Crystal & Space group & Theory & Result \\
\hline
tetragonal calcium tin telluride Ca3SnTe4 & I-42m & r2SCAN meta-GGA & volume of the unit cell 714.8 Å³; number of atoms in the cell 16 \\
trigonal intermetallic Rh6FeIr & P-3m1 & DFT (PBEsol) & unit-cell volume 214.7 Å³; number of formula units Z 2 \\
monoclinic In2Al2S5O & C2 & PET-OMAD-S+D3(BJ) (machine-learned potential) & cell volume V (Z = 2) 345.6 Å³ \\
orthorhombic intermetallic Eu2PtCuAl4 & Amm2 & SevenNet-l3i5 (machine-learned potential) & cell volume V 330.6 Å³; number of formula units Z 2 \\
orthorhombic HfGeO4 & Pmn21 & DFT (PBE) & unit cell volume 134.1 Å³; number of formula units Z 2 \\
monoclinic potassium selenide K2Se5 & C2/m & HSE06 hybrid DFT & cell volume V 415.8 Å³; number of atoms in the cell 14 \\
Mo & Im-3m & SevenNet-0 (machine-learned potential) & conventional cell volume 31.77 Å³; number of atoms in the cell 2; volume per atom 15.89 Å³ \\
trigonal SnGeSe3 & P-31m & rev-vdW-DF2 & unit cell volume 260.5 Å³; number of formula units Z 2; volume per atom 26.05 Å³ \\
cubic intermetallic HfRuCoAl & F-43m & mBEEF & unit cell volume 223.8 Å³; number of atoms in the cell 16 \\
CsK2Sc(PO4)2 & P-3m1 & r²SCAN+rVV10 & unit cell volume 202.7 Å³; number of formula units Z 1; volume per atom 14.48 Å³ \\
Ge2S2SeTe & Pm & r²SCAN+D3(BJ) & unit cell volume 137.1 Å³; number of formula units Z 1 \\
hexagonal yttrium nickel boride Y2Ni9B & P6/mmm & r2SCAN meta-GGA & conventional cell volume 305.0 Å³; number of formula units Z 2 \\
monoclinic Ga2AlBAs4 & Cm & r²SCAN+rVV10 & volume of the unit cell 322.5 Å³; number of atoms in the cell 16; volume per atom 20.16 Å³ \\
trigonal titanium tungsten tantalum carbide TiWTaC3 & P3m1 & SevenNet-l3i5 (machine-learned potential) & unit cell volume 63.95 Å³; number of formula units Z 1; volume per atom 10.66 Å³ \\
rhombohedral palladium zirconium sulfide PdZr3S6 & R-3 & r2SCAN meta-GGA & unit-cell volume (hexagonal axes, 30 atoms) 627.3 Å³ \\
monoclinic cadmium tungsten molybdenum oxide Cd2WMoO8 & P2 & DFT (PBE) & unit cell volume 156.3 Å³; number of formula units Z 1 \\